crystal & symmetry & system & theory & remark & result & measured \\
\hline
ordered Rb0.8K0.2H & R-3m, no. 166 & -2% biaxial strain parallel to (0001) & r²SCAN+D3(BJ) & - & direction-averaged optical dielectric constant 2.656; static refractive index n(0) averaged over directions 1.630; linear birefringence (e-ray index minus o-ray index) 0.003 & - \\
Cs$_{3}$F$_{6}$Ga & P$\bar{1}$, no. 2 & - & GGA-PBEsol & - & direction-averaged optical dielectric constant 2.374; static refractive index n(0) averaged over directions 1.541 & - \\
CsRbHCl & R3m & - & r²SCAN+D3(BJ)-ATM & - & direction-averaged optical dielectric constant 2.507; static refractive index n(0) averaged over directions 1.583; linear birefringence (e-ray index minus o-ray index) 0.004 & - \\
BaAu2SiSe4 & I222 & - & GGA-PBEsol & doubtful & direction-averaged optical dielectric constant 8.334; mean κ$_{lat}$ (T = 300 K) 0.731 W/(m K); average κ$_{L}$ at 300 K (isotopically pure) 0.735 W/(m K); static refractive index n(0) averaged over directions 2.887 & - \\
GaVO4 & F-43m & - & AM05 & - & direction-averaged optical dielectric constant 2.705; static refractive index n(0) averaged over directions 1.645; linear birefringence (e-ray index minus o-ray index) 0.000 & - \\
scheelite SrWO4 & I41/a & +1.5% uniaxial strain along [110], other dimensions held & SOGGA & - & direction-averaged optical dielectric constant 3.538; static refractive index n(0) averaged over directions 1.881 & unstrained SrWO4 (scheelite, I41/a): refractive index 1.8678 (single crystal, at 808 nm, along c, minimum deviation prism) \\
Ga$_{4}$GeSiTe$_{2}$ & I$\bar{4}$, no. 82 & - & GGA-PBEsol & doubtful & direction-averaged optical dielectric constant 15.65; static refractive index n(0) averaged over directions 3.957 & - \\
LuScInF7 & Amm2 & - & SG4 & - & direction-averaged optical dielectric constant 2.825; static refractive index n(0) averaged over directions 1.681 & - \\
BeCd$_{2}$Se$_{4}$Zn & R3m, no. 160 & - & r²SCAN+D3(BJ) & - & direction-averaged optical dielectric constant 6.300; static refractive index n(0) averaged over directions 2.510 & - \\
AuO$_{3}$V & Cm, no. 8 & - & AK13 & - & direction-averaged optical dielectric constant 5.570; static refractive index n(0) averaged over directions 2.360 & - \\
InIrS & Pmn2$_{1}$, no. 31 & - & GGA-PBEsol & doubtful & direction-averaged optical dielectric constant 24.01; mean κ$_{lat}$ (T = 300 K) 13.28 W/(m K); average κ$_{L}$ at 300 K (isotopically pure) 13.59 W/(m K); static refractive index n(0) averaged over directions 4.900 & - \\
BrCl$_{2}$Na & P6$_{3}$/mmc, no. 194 & - & GGA-PBEsol & - & direction-averaged optical dielectric constant 3.226; static refractive index n(0) averaged over directions 1.796; linear birefringence (e-ray index minus o-ray index) 0.779 & - \\
Zn4SiGeO8 & F-43m & - & r²SCAN+D3(BJ)-ATM & - & direction-averaged optical dielectric constant 3.863; static refractive index n(0) averaged over directions 1.965; linear birefringence (e-ray index minus o-ray index) 0.000 & - \\
ferroelectric LiTaO3 & R3c & -0.8% biaxial strain in the (10-10) plane & r²SCAN+D3(BJ) & - & direction-averaged optical dielectric constant 4.646; static refractive index n(0) averaged over directions 2.155 & unstrained LiTaO3 (R3c): electronic permittivity 4.53 (single crystal, along c, 300 K, infrared reflectivity fit), refractive index 2.18 (at 633 nm, zero field) \\
Au$_{2}$GeS$_{4}$Si & Fmm2, no. 42 & - & DFT-LDA & doubtful & direction-averaged optical dielectric constant 11.12; static refractive index n(0) averaged over directions 3.335 & - \\
AuBa$_{2}$P & Fm$\bar{3}$m, no. 225 & - & GGA-PBEsol & doubtful & direction-averaged optical dielectric constant 19.87; static refractive index n(0) averaged over directions 4.458 & - \\
BaI$_{5}$La & C2/c, no. 15 & - & r²SCAN & - & direction-averaged optical dielectric constant 4.673; static refractive index n(0) averaged over directions 2.162 & - \\
RaSe$_{2}$ & C2/c, no. 15 & lattice fixed to that of RaS$_{2}$ & r²SCAN & doubtful & direction-averaged optical dielectric constant 7.327; static refractive index n(0) averaged over directions 2.707 & - \\
stannic sulfide & I$\bar{4}$2d, no. 122 & - & GGA-PBEsol & - & direction-averaged optical dielectric constant 5.918; static refractive index n(0) averaged over directions 2.433; linear birefringence (e-ray index minus o-ray index) 0.103 & SnS2 (CdI2 type, P-3m1): size of the birefringence 0.69 (single crystal, at 690 nm); SnS2 (P-3m1): electronic permittivity 7.6 (in the basal plane, infrared reflectivity), refractive index 2.85 (in the basal plane) \\
Ba$_{3}$SSe$_{2}$ & Immm, no. 71 & - & r²SCAN & - & direction-averaged optical dielectric constant 4.635; static refractive index n(0) averaged over directions 2.153 & - \\